DFT results

According to BEEF-vdW, SrLaCo2O5 in P4/mmm (remark: another spin order may be lower) has a magnetic moment per formula unit of 3.49 μB.
At the r2SCAN meta-GGA level, CaLa2MoO6 in P2_1/c shows a total magnetic moment of 0.00 μB/formula unit.
At the BLYP level, Cs2MnCl4Br2 in I4/mmm (remark: other calculations of this phase find no net moment) shows a total magnetic moment per formula unit of 3.00 μB.
At the r2SCAN meta-GGA level, Sr4Al6MoO16 in I-4m2 shows a magnetic moment of 0.00 μB per formula unit.
At the SCAN level, Mn6Hg2CN in P4/mmm (remark: another spin order may be lower) shows a magnetic moment of 21.07 μB per formula unit.
According to r2SCAN meta-GGA, double perovskite La2MnTiO6 has a total magnetic moment of 0.00 μB/formula unit.
According to r2SCAN meta-GGA, La2Rh2In in P4/mbm has a total spin moment of 0.00 μB/formula unit.
According to r2SCAN meta-GGA, Cu2ZnO4 in Imma has a total spin moment of 4.00 μB/formula unit.
At the r2SCAN+rVV10 level, NiVTe5 in Cmcm shows a total magnetic moment of 0.00 μB per formula unit.
According to r2SCAN meta-GGA, CeGa in Cmcm has a total spin moment of 1.2 μB per formula unit.
At the r2SCAN meta-GGA level, CsAl2Ti2F15 in C2 shows a magnetic moment of 0.00 μB per formula unit.
At the r2SCAN meta-GGA level, Ca3Nb4O12F2 in R-3m shows a net magnetic moment of 0.00 μB/formula unit.
At the r2SCAN meta-GGA level, Ba2Sr5Ca2 in C2/m shows a net magnetic moment of 0.00 μB/formula unit.
According to DFT-LDA, alpha-uranium disilicide (remark: in its own antiferromagnetic order) has a magnetic moment of 0.00 μB/formula unit.
At the r2SCAN meta-GGA level, YAu3O6 in P2_1/c shows a net moment per formula unit of 0.00 μB.
At the HSE06 hybrid DFT level, TiAg in Pmma (remark: another spin order may be lower) shows a net magnetic moment of 1.59 μB/formula unit.
At the r2SCAN+rVV10 level, WBS4 in P2_1 shows a magnetic moment of 0.00 μB/formula unit.
According to r2SCAN meta-GGA, V2OsN in P-6m2 has a total spin moment of 0.00 μB per formula unit.
At the r2SCAN meta-GGA level, Ba3Mn3O7 in C2/c shows a total spin moment of 0.00 μB per formula unit.
At the OFR2 level, Fe13Ge3 in Pm-3m shows a total magnetic moment of 27.58 μB/formula unit.
At the r2SCAN+rVV10 level, Mg5Te4S in I-4m2 shows a net moment per formula unit of 0.00 μB.
At the DFT (PBEsol) level, MnCu4Hg5 in P4/mmm (remark: another spin order may be lower) shows a total spin moment per formula unit of 3.69 μB.
According to HSE06 hybrid DFT, Mn2Fe3Pt2Ni3 in P4/mmm (remark: not the ground state) has a magnetic moment of 20.70 μB per formula unit.
According to DFT-LDA, Mn2Ge in P6_3/mmc (remark: other calculations of this phase find no net moment) has a total magnetic moment per formula unit of 3.57 Bohr magnetons.
According to HSE06 hybrid DFT, Be2BPN4 in I-42m has a magnetic moment of 0.00 μB/formula unit.
At the r2SCAN meta-GGA level, Be19SiO2N10 in P6_3/mmc shows a total magnetic moment per formula unit of 0.00 μB.
At the optB86b-vdW level, FePd2Pt in Fmmm (remark: another spin order may be lower) shows a net magnetic moment of 4.06 μB per formula unit.
At the r2SCAN+U+rVV10 level, BiCu2O3 in P21/m shows a magnetic moment per formula unit of 0.00 μB.
At the r2SCAN meta-GGA level, Hf2NiIr5 in P4/mmm shows a total magnetic moment per formula unit of 0.00 Bohr magnetons.
According to r2SCAN meta-GGA, ThTiO4 in I41/a has a M_tot of 0.00 μB per formula unit.
According to r2SCAN meta-GGA, Sr5GeAs2 in I4/mmm (remark: the magnetic order is undecided) has a net magnetic moment of 0.50 μB/formula unit.
According to DFT-LDA, IrRh2Fe3Pt2 in Fmmm (remark: another spin order may be lower) has a total magnetic moment of 9.93 μB/formula unit.